* TiW2CN2 [Amm2]: DFT (PBEsol) formation energy per atom -0.7 eV/atom
* Ba4AuN [Cmcm]: DFT (r2SCAN) formation energy per atom -0.5 eV/atom
* La6BiP2S3 [C2/m]: r2SCAN+rVV10 formation energy per atom -2.0 eV/atom
* MgGeTe2 [R-3m]: r2SCAN+rVV10 formation energy per atom -0.5 eV/atom
* MgRhIr2Zn6 [Cmmm]: DFT (r2SCAN) formation energy per atom -0.3 eV/atom
* Sc4Pd2AuIn [R-3m]: DFT (r2SCAN) formation energy per atom -0.8 eV/atom
* Ag2Al2STe3 [P1], P1 order with 42% unlike pairs: AM05 (remark: doubtful: it includes the strain energy of another functional's geometry) formation energy per atom -0.4 eV/atom
* Ta4N [P2/m]: DFT (r2SCAN) formation energy per atom -0.6 eV/atom
* K2NdTmS4 [P2/m]: r2SCAN+rVV10 formation energy per atom -2.2 eV/atom
* WSe2 [R3m]: HSE06+D3 formation energy per atom -0.6 eV/atom; vs measured: WSe2 (P63/mmc): formation enthalpy -0.6402 eV/atom (298 K)
* C5H6N2O2 [Ibam]: r2SCAN+rVV10 formation energy per atom -0.4 eV/atom
* Pt4AgCu5 [Pmmm]: DFT (r2SCAN) formation energy per atom -0.1 eV/atom
* K2TlInBr4 [P2/m]: r2SCAN+rVV10 formation energy per atom -1.4 eV/atom
* PtInTe [Pca21]: DFT (r2SCAN) formation energy per atom -0.4 eV/atom
* C5H5AgClN5O4 [P-1]: r2SCAN+rVV10 formation energy per atom -0.1 eV/atom
* LiEu4Ti3O12 [P-1]: DFT (r2SCAN) formation energy per atom -3.3 eV/atom
* Ba3MgSn2O9 [P-3m1]: DFT (r2SCAN) formation energy per atom -2.3 eV/atom
* PbCl3F4 [P-1]: r2SCAN+rVV10 formation energy per atom -1.3 eV/atom
* Pd8AuGe2 [Immm]: DFT (r2SCAN) formation energy per atom -0.3 eV/atom
* Ru2GeZn [P4/mmm]: DFT (LDA) formation energy per atom -0.1 eV/atom
* KYCuBr6 [C2]: r2SCAN+U+rVV10 formation energy per atom -1.5 eV/atom
* MgIn2O4 [Cm]: DFT (r2SCAN) formation energy per atom -2.1 eV/atom
* Ag4BeF6 [Cc]: DFT (r2SCAN) formation energy per atom -1.8 eV/atom
* Rb4LaU3Te8 [R-3m]: r2SCAN+rVV10 formation energy per atom -1.4 eV/atom
* Sr2Ag3In [Cm]: DFT (r2SCAN) formation energy per atom -0.3 eV/atom
* Rb2BiCu3F12 [R-3m]: DFT (r2SCAN) formation energy per atom -2.3 eV/atom
* MgBe2Ga2N4 [P-3m1]: DFT (r2SCAN) formation energy per atom -0.9 eV/atom
* CdMnI4 [C2/m]: r2SCAN+U+rVV10 formation energy per atom -0.8 eV/atom
* Fe4Co3Ni [I4/mmm]: DFT (PBEsol) formation energy per atom 0.0 eV/atom
* HoFeGe2 [P21/m]: DFT (r2SCAN) formation energy per atom -0.5 eV/atom
* TiW2Ge2 [P4/mbm]: WC (remark: doubtful: it includes the strain energy of another functional's geometry) formation energy per atom 0.0 eV/atom
* CoRhTe6 [R-3]: DFT (r2SCAN) formation energy per atom -0.2 eV/atom